Calculated properties

AlB6O18Sr6Y (No. 148), Li incorporated on the Sr sublattice (Li(Sr)) by r2SCAN with HSE06 band edges (remark: further charges may be stable) → transition level above valence band (0/-1) 1.69 eV, transition level below conduction band (0/-1) 5.13 eV